BiZnO3 (R3) / DFT-r2SCAN / gap slope with pressure: 1.4 meV/GPa / theoretical gap slope with log volume: -0.18 eV / theoretical least direct gap slope with log volume: -2.55 eV / hydrostatic bulk modulus: 129 GPa
Tl2ThAs2O6 (C2/m) / r2SCAN+rVV10 / mean Bader charge (Tl): 0.73 e / mean Bader charge (Th): 2.82 e / mean Bader charge (As): 1.75 e / mean Bader charge (O): -1.30 e
Y5SiS4 (I4/m) / DFT-r2SCAN / wavelength (dip in reflectance): 660 nm / reflectance (dip in reflectance): 15 %
K3BN2 (R-3c) / r2SCAN shifted to the HSE06 gap / refractive index at 589 nm (across c): 1.77 / refractive index at 589 nm (along c): 1.96
BeTe (F-43m) / HSE06+D3 / net moment: 0.00 μB/atom
IrRhCo8 (P2/m), 1 + 1 superlattice / DFT-PBEsol / mean distance from Ir to its 12 nearest neighbours: 2.540 Å / mean distance from Rh to its 12 nearest neighbours: 2.538 Å
ordered GeTe0.75Se0.25 (R3m) / r2SCAN+rVV10 / vibrational free energy (50 K): 19 meV/atom / vibrational free energy (100 K): 12 meV/atom / vibrational free energy (200 K): -16 meV/atom / vibrational free energy (298 K): -56 meV/atom / vibrational free energy (600 K): -222 meV/atom / vibrational free energy (1000 K): -503 meV/atom
beta-Li3BN2, hole carriers / r2SCAN + spin-orbit coupling / highest power factor over relaxation time (300 K): 9.7 ×10¹⁰ W/(m K² s) / highest power factor over relaxation time (600 K): 23 ×10¹⁰ W/(m K² s) / highest power factor over relaxation time (900 K): 37 ×10¹⁰ W/(m K² s)
Hf5Ge2Sb2 (Cmce) / DFT-r2SCAN / bulk modulus: 122 GPa
Rb4YPu3O12 (Immm) / r2SCAN+U / energy above hull: 45 meV/atom / density: 7.06 g/cm³
Ho-211 (BaHo2CuO5) / DFT-r2SCAN / mean on site force constant (Ba): 99 N/m / mean on site force constant (Ho): 249 N/m / mean on site force constant (Cu): 212 N/m / mean on site force constant (O): 153 N/m
CuMgNiF6 (P4_2nm) / r2SCAN+U / energy of formation: -2.66 eV/atom
Ca3Mg2Cu2P4 (P-3m1) / DFT-r2SCAN / electron mass (in the ab plane): 0.49 m_e / electron mass (along c): 3.4 m_e
LaCoSi2 (Cmcm) / DFT-r2SCAN / volume: 17.9 Å³/atom
Sr2C2I (P-1) / r2SCAN+rVV10 / colour CIELAB (L*): 43 / colour CIELAB (a*): 15 / colour CIELAB (b*): 12 / colour CIELAB (C*): 19
Pb8Zn(BO3)6 (R-3) / DFT-r2SCAN / quadrupole coupling size (B): 2.58 MHz / highest NQR line (B): 1.29 MHz